DFT results

| Formula | Symmetry | System | Method | Result |
|---|---|---|---|---|
| C5FeO5 | No. 15 | +2% isotropic strain within the (001) plane | r2SCAN+D3(BJ) | calculated smallest valence-to-conduction band gap at the same k-point 3.926 eV |
| PbZrO3 | R-3c | - | r2SCANh | calculated smallest valence-to-conduction band gap at the same k-point 3.999 eV |
| beta-acetonitrile (C2H3N) | Cmc21 | at 6 GPa | HSE06+D3 | calculated smallest valence-to-conduction band gap at the same k-point 7.618 eV; hole conductivity effective mass (directional harmonic mean) 1.199 m₀ |
| V2RbCsN4 | No. 216 | (001) in-plane biaxial strain of -3.6%, no out-of-plane cell relaxation | HSE | calculated smallest valence-to-conduction band gap at the same k-point 1.405 eV; elastic strain energy 40.36 meV per atom; mean biaxial stress (tension positive) -10.90 GPa |
| BaSr2Sb2 | P-3m1 | - | revPBE0 | calculated smallest valence-to-conduction band gap at the same k-point 2.764 eV |
| B4CO4 | I-4 | - | DFT-LDA | calculated smallest valence-to-conduction band gap at the same k-point 5.611 eV |
| SiSb4Te7 | No. 164 | +2.4% isotropic strain within the (0001) plane | HSE12s | calculated smallest valence-to-conduction band gap at the same k-point 0.376 eV |
| Ca2SeF2 | No. 164 | - | HSE | calculated smallest valence-to-conduction band gap at the same k-point 3.855 eV; polycrystalline shear modulus in the Voigt-Reuss-Hill approximation 36.14 GPa; E_Hill 90.74 GPa; elastic modulus C11 96.13 GPa; elastic modulus C12 34.06 GPa; elastic modulus C13 44.65 GPa |